Calculated properties

| Formula | Space group | Theory | Relative mass loss Δm/m0 for the first F2 release step [%] |
|---|---|---|---|
| Ag3F8 | P21/c | r2SCAN | 2.2 |